Simulation summary

Sr3Rh8B6 (Fmmm, #69) | r2SCAN + SOC (remark: The undoped crystal's own electrons and holes change the coefficient by 10 μV/K or more up to 10²¹ per cm³ at 300 K, up to 10²¹ at 600 K and up to 10²¹ at 900 K, and the second set's often at heavier doping and lower temperature too. Those values, of which some even have their sign reversed, hang on the overlap, and on giving electrons and holes the same relaxation time. r2SCAN can close a real gap. HSE06 gives these bands no gap) | undoped Seebeck coefficient (a, 300 K) -1 μV/K | undoped Seebeck coefficient (a, 600 K) -2 μV/K | undoped Seebeck coefficient (a, 900 K) -2 μV/K | undoped Seebeck coefficient (b, 300 K) 3 μV/K | undoped Seebeck coefficient (b, 600 K) -1 μV/K | undoped Seebeck coefficient (b, 900 K) -5 μV/K
K2P3 (Fmmm, #69) | r2SCAN + SOC (remark: The undoped crystal's own electrons and holes change the coefficient by 10 μV/K or more up to 10¹⁸ per cm³ at 900 K, and the second set's often at heavier doping and lower temperature too. Those values hang on the gap, and on giving electrons and holes the same relaxation time. r2SCAN usually makes a gap too narrow. HSE06 gives these bands a gap of 1.28 eV) | undoped Seebeck coefficient (a, 600 K) 220 μV/K | undoped Seebeck coefficient (a, 900 K) 119 μV/K | undoped Seebeck coefficient (b, 600 K) 506 μV/K | undoped Seebeck coefficient (b, 900 K) 417 μV/K | undoped Seebeck coefficient (c, 600 K) -747 μV/K | undoped Seebeck coefficient (c, 900 K) -551 μV/K